[HSE06] rhombohedral Cu3K3P2 (R-3m): frequency of the lowest Γ-point optical mode (negative values denote imaginary frequencies) = 76.39 cm^-1
[mBJ] AgZnGaS3 (Cm), +1% biaxial strain in the (001) plane: electron band mass = 0.28 mₑ
[r²SCAN] tetragonal TaTiSb (I4/mmm): abs(m_spin) on Ti (SOC) = 0.56 μB
[r2SCAN+U] Li3WF7 (R3m): abs(m_spin) on W (SOC) = 0.94 μB, spin contribution to the total magnetic moment with SOC = 1.97 μB per formula unit
[r2SCAN+U+rVV10] monoclinic VIn2Cl2F2 (C2/m): electron effective mass m* (in-plane) = 0.46 mₑ, density of states effective mass for electrons = 1.9 mₑ, effective density of states in the conduction band at room temperature = 6.8e+19 cm⁻³, energy difference from the first conduction band to the next with the same spin = 0.55 eV, hole effective mass = 5.1 mₑ, effective mass of holes within the layers = 4.2 mₑ
[r²SCAN] Ag2B2SeS3 (C2): silver electric field gradient (Vzz) = 10.3 ×10²¹ V/m², (Vxx − Vyy)/Vzz at the Ag site = 0.23, boron electric field gradient (Vzz) = 0.26 ×10²¹ V/m², (Vxx − Vyy)/Vzz at the B site = 0.33, modulus of the boron nuclear quadrupole coupling e²Qq/h = 0.252 MHz, highest ν_NQR(B) = 0.128 MHz
[r²SCAN] tetragonal Ni9Mn2Zr (P4/mmm): mean Bader basin volume V_Bader of Zr = 11.8 Å³, mean Bader basin volume V_Bader of Mn = 10.2 Å³, mean Bader basin volume V_Bader of Ni = 12.1 Å³
[r²SCAN] orthorhombic Ru6Ti5Sc (Immm): Sc-3d N(EF) per eV per Sc atom = 0.12, Ti-3d N(EF) per eV per Ti atom = 0.23, Ru-4d N(EF) per eV per Ru atom = 0.11